First-principles data

- rhombohedral K2Pt(IO3)6 in R-3, electron carriers: HSE06 + spin-orbit coupling (remark: The electrons are so heavy that they may hop rather than move in bands, which the calculation assumes) absolute Seebeck coefficient S(T = 300 K) at doping level N = 1e+18 cm⁻³ -730 μV/K, absolute Seebeck coefficient S(T = 300 K) at doping level N = 1e+19 cm⁻³ -532 μV/K, absolute Seebeck coefficient S(T = 300 K) at doping level N = 1e+20 cm⁻³ -336 μV/K, absolute Seebeck coefficient S(T = 300 K) at doping level N = 1e+21 cm⁻³ -152 μV/K
- ThTa2O7 in C2/m, electrons: r2SCAN + spin-orbit coupling absolute Seebeck coefficient S(T = 300 K) at doping level N = 1e+18 cm⁻³ -569 μV/K, absolute Seebeck coefficient S(T = 300 K) at doping level N = 1e+19 cm⁻³ -371 μV/K, absolute Seebeck coefficient S(T = 300 K) at doping level N = 1e+20 cm⁻³ -177 μV/K, absolute Seebeck coefficient S(T = 300 K) at doping level N = 1e+21 cm⁻³ -28 μV/K
- CdZnSe2 in R3m, electrons: r2SCAN + spin-orbit coupling absolute Seebeck coefficient S(T = 300 K) at doping level N = 1e+18 cm⁻³ -218 μV/K, absolute Seebeck coefficient S(T = 300 K) at doping level N = 1e+19 cm⁻³ -74 μV/K
- gamma-Li3PS4, electron carriers: r2SCAN + spin-orbit coupling absolute Seebeck coefficient S(T = 300 K) at doping level N = 1e+18 cm⁻³ -594 μV/K, absolute Seebeck coefficient S(T = 300 K) at doping level N = 1e+19 cm⁻³ -396 μV/K, absolute Seebeck coefficient S(T = 300 K) at doping level N = 1e+20 cm⁻³ -210 μV/K, absolute Seebeck coefficient S(T = 300 K) at doping level N = 1e+21 cm⁻³ -65 μV/K
- monoclinic RbAuBr3 in C2/m, electron carriers: HSE06 + spin-orbit coupling absolute Seebeck coefficient S(T = 300 K) at doping level N = 1e+18 cm⁻³ -456 μV/K, absolute Seebeck coefficient S(T = 300 K) at doping level N = 1e+19 cm⁻³ -258 μV/K, absolute Seebeck coefficient S(T = 300 K) at doping level N = 1e+20 cm⁻³ -71 μV/K, absolute Seebeck coefficient S(T = 300 K) at doping level N = 1e+21 cm⁻³ -22 μV/K
- monoclinic Ba2Si3O8 in P2_1, electron carriers: HSE06 + spin-orbit coupling absolute Seebeck coefficient S(T = 300 K) at doping level N = 1e+18 cm⁻³ -394 μV/K, absolute Seebeck coefficient S(T = 300 K) at doping level N = 1e+19 cm⁻³ -204 μV/K, absolute Seebeck coefficient S(T = 300 K) at doping level N = 1e+20 cm⁻³ -68 μV/K
- triclinic ZnInGaTeSe3 in P1, holes in the valence band: HSE06 + spin-orbit coupling absolute Seebeck coefficient S(T = 300 K) at doping level N = 1e+18 cm⁻³ 429 μV/K, absolute Seebeck coefficient S(T = 300 K) at doping level N = 1e+19 cm⁻³ 243 μV/K, absolute Seebeck coefficient S(T = 300 K) at doping level N = 1e+20 cm⁻³ 109 μV/K, absolute Seebeck coefficient S(T = 300 K) at doping level N = 1e+21 cm⁻³ 52 μV/K
- rhombohedral InGeTe3 in R-3, electron carriers: r2SCAN + spin-orbit coupling (remark: The undoped crystal's own electrons and holes change the coefficient by 10 μV/K or more up to 10¹⁹ per cm³ at 900 K, and the second set's often at heavier doping and lower temperature too. Those values hang on the gap, and on giving electrons and holes the same relaxation time. r2SCAN usually makes a gap too narrow. HSE06 gives these bands a gap of 0.95 eV) absolute Seebeck coefficient S(T = 300 K) at doping level N = 1e+18 cm⁻³ -490 μV/K, absolute Seebeck coefficient S(T = 300 K) at doping level N = 1e+19 cm⁻³ -301 μV/K, absolute Seebeck coefficient S(T = 300 K) at doping level N = 1e+20 cm⁻³ -141 μV/K, absolute Seebeck coefficient S(T = 300 K) at doping level N = 1e+21 cm⁻³ -31 μV/K
- monoclinic AgGeNbO5 in C2/c, holes in the valence band: r2SCAN + spin-orbit coupling (remark: The holes are so heavy that they may hop rather than move in bands, which the calculation assumes) absolute Seebeck coefficient S(T = 300 K) at doping level N = 1e+18 cm⁻³ 758 μV/K, absolute Seebeck coefficient S(T = 300 K) at doping level N = 1e+19 cm⁻³ 560 μV/K, absolute Seebeck coefficient S(T = 300 K) at doping level N = 1e+20 cm⁻³ 361 μV/K, absolute Seebeck coefficient S(T = 300 K) at doping level N = 1e+21 cm⁻³ 164 μV/K
- rhombohedral TlNdS2 in R-3m, holes in the valence band: r2SCAN + spin-orbit coupling absolute Seebeck coefficient S(T = 300 K) at doping level N = 1e+18 cm⁻³ 365 μV/K, absolute Seebeck coefficient S(T = 300 K) at doping level N = 1e+19 cm⁻³ 179 μV/K, absolute Seebeck coefficient S(T = 300 K) at doping level N = 1e+20 cm⁻³ 55 μV/K
- hexagonal LuPdAs in P-62m, electron carriers: HSE06 + spin-orbit coupling absolute Seebeck coefficient S(T = 300 K) at doping level N = 1e+18 cm⁻³ -6 μV/K, absolute Seebeck coefficient S(T = 300 K) at doping level N = 1e+19 cm⁻³ -6 μV/K, absolute Seebeck coefficient S(T = 300 K) at doping level N = 1e+20 cm⁻³ -9 μV/K, absolute Seebeck coefficient S(T = 300 K) at doping level N = 1e+21 cm⁻³ -25 μV/K
- MgSn(BO3)2 in R-3, holes: HSE06 + spin-orbit coupling absolute Seebeck coefficient S(T = 300 K) at doping level N = 1e+18 cm⁻³ 815 μV/K, absolute Seebeck coefficient S(T = 300 K) at doping level N = 1e+19 cm⁻³ 617 μV/K, absolute Seebeck coefficient S(T = 300 K) at doping level N = 1e+20 cm⁻³ 419 μV/K, absolute Seebeck coefficient S(T = 300 K) at doping level N = 1e+21 cm⁻³ 226 μV/K
- monoclinic Ba5SrS6 in C2/m, holes in the valence band: r2SCAN + spin-orbit coupling absolute Seebeck coefficient S(T = 300 K) at doping level N = 1e+18 cm⁻³ 606 μV/K, absolute Seebeck coefficient S(T = 300 K) at doping level N = 1e+19 cm⁻³ 410 μV/K, absolute Seebeck coefficient S(T = 300 K) at doping level N = 1e+20 cm⁻³ 232 μV/K, absolute Seebeck coefficient S(T = 300 K) at doping level N = 1e+21 cm⁻³ 112 μV/K
- rhombohedral BaZn(CO3)2 in R-3, holes in the valence band: HSE06 + spin-orbit coupling (remark: The holes are so heavy that they may hop rather than move in bands, which the calculation assumes) absolute Seebeck coefficient S(T = 300 K) at doping level N = 1e+18 cm⁻³ 838 μV/K, absolute Seebeck coefficient S(T = 300 K) at doping level N = 1e+19 cm⁻³ 640 μV/K, absolute Seebeck coefficient S(T = 300 K) at doping level N = 1e+20 cm⁻³ 442 μV/K, absolute Seebeck coefficient S(T = 300 K) at doping level N = 1e+21 cm⁻³ 245 μV/K
- rhombohedral CsZn2(BO3)Cl2 in R32, electron carriers: r2SCAN + spin-orbit coupling absolute Seebeck coefficient S(T = 300 K) at doping level N = 1e+18 cm⁻³ -402 μV/K, absolute Seebeck coefficient S(T = 300 K) at doping level N = 1e+19 cm⁻³ -211 μV/K, absolute Seebeck coefficient S(T = 300 K) at doping level N = 1e+20 cm⁻³ -68 μV/K
- monoclinic PtGe2Te2Se2 in C2/m, holes in the valence band: HSE06 + spin-orbit coupling absolute Seebeck coefficient S(T = 300 K) at doping level N = 1e+18 cm⁻³ 524 μV/K, absolute Seebeck coefficient S(T = 300 K) at doping level N = 1e+19 cm⁻³ 327 μV/K, absolute Seebeck coefficient S(T = 300 K) at doping level N = 1e+20 cm⁻³ 141 μV/K, absolute Seebeck coefficient S(T = 300 K) at doping level N = 1e+21 cm⁻³ 30 μV/K